Simulation summary

[DFT (r2SCAN)] rhombohedral Na5ICl4 (R-3m): unit-cell volume (hexagonal axes) = 728.1 Å³, number of atoms in the cell = 30
[DFT (PBEsol)] Hf4AlC3 (P63/mmc): unit-cell volume (16 atoms) = 230.1 Å³
[DFT (r2SCAN)] orthorhombic ZnTiN2 (Pna21): unit-cell volume = 191.4 Å³, number of formula units Z = 4
[DFT (r2SCAN)] orthorhombic Ca3V2O7 (Cmc21): unit-cell volume = 550.1 Å³, number of atoms in the cell = 48
[DFT (r2SCAN)] cubic Cu7Zn9 (Pm-3m): unit-cell volume (16 atoms) = 201.6 Å³, volume per atom = 12.60 Å³
[DFT (r2SCAN)] hexagonal Sc2Ni3Ge (P63/mmc): unit-cell volume (12 atoms) = 168.9 Å³
[PET-OMat-S (machine-learned potential)] orthorhombic MgHg2S3 (Imm2): unit-cell volume = 306.7 Å³, number of atoms in the cell = 12
[rev-vdW-DF2] YGaSe3 (Cmc21): unit-cell volume (Z = 4) = 550.4 Å³